## PtPd₅Fe₆ [Immm]
DFT-r2SCAN results
average Bader volume of Fe: 10.9 Å³
average Bader volume of Pd: 16.1 Å³
average Bader volume of Pt: 18.5 Å³

## hexagonal zirconium(II) oxide [P6̄2m]
DFT-r2SCAN results
thermal pressure coefficient along the a axis at 300 K: 3.7 MPa/K
compressive thermal stress along b per unit temperature rise in a fixed cell at 300 K: 3.7 MPa/K
thermal pressure coefficient along the c axis at 300 K: 4.6 MPa/K

## SrRhAl3 [P4/nmm]
DFT-r2SCAN results
electric field gradient (EFG) V_zz at strontium nuclei: 2.37 ×10²¹ V/m²
Sr quadrupolar asymmetry parameter η_Q: 0.00
unsigned quadrupole coupling constant (QCC) of Sr: 17.4 MHz
highest-frequency Sr NQR line: 2.91 MHz
electric field gradient (EFG) V_zz at rhodium nuclei: 0.98 ×10²¹ V/m²
Rh quadrupolar asymmetry parameter η_Q: 0.00

## beta-PbLi
DFT-r2SCAN results
mean Bader charge on lithium atoms: 0.87 e
mean Bader charge on lead atoms: -0.87 e

## Ag₂CaBaP₂ [P3̄m1]
r²SCAN-L results
volume: 23.3 A^3/atom

## CuCaSrO₃ [Imm2]
r²SCAN and HSE06 results
optical permittivity ε_opt: 4.19
vibrational part of the static dielectric constant: 10.1
optical refractive index: 2.05
linear birefringence: 0.326
reflectance in the transparent region below the gap: 0.118
α_e: 9.95 Å³ per formula unit

## sinoite (disilicon dinitride oxide), Vac_N-C_N associate
DFT-HSE06 results
remark: C_N–v_N(0) can rearrange into a lower defect; C_N–v_N can rearrange into a lower defect; v_N(0) can rearrange into a lower defect; v_N can rearrange into a lower defect
E_b (isolated defects minus complex) for E_F at midgap: 1.04 eV
E_b (isolated defects minus complex) for neutral pair from neutral constituents: 1.66 eV

## CoSm₂BaO₅ [Immm], (013)-oriented surface, top layer O, then O and Sm, from the bulk band edges
DFT-HSE06 results
remark: 4f levels left out
CBM depth below vacuum: 1.41 eV

## SnCoSb [Pmn2₁], 121Sb Mössbauer spectrum
DFT-r2SCAN results
Sb isomer shift relative to InSb: -0.51 mm/s
eQV_zz(Sb): 8.81 mm/s
electric field gradient (EFG) V_zz at antimony nuclei: -20.1 ×10²¹ V/m²

## BiPbLiF₈ [I4̄]
DFT-r2SCAN results
Li–F nearest-neighbor distance: 1.90 Å
Pb–F nearest-neighbor distance: 2.10 Å
Bi–F nearest-neighbor distance: 2.35 Å

## ZnPd₄Ba₂As₃ [P4̄m2]
DFT-r2SCAN results
dip position in the reflection spectrum: 410 nm
reflectivity at the dip wavelength: 29 %

## SnPbLi₂Cl₈ [P1̄]
r²SCAN+rVV10 results
electric field gradient (EFG) V_zz at tin nuclei: 10.5 ×10²¹ V/m²
Sn quadrupolar asymmetry parameter η_Q: 0.43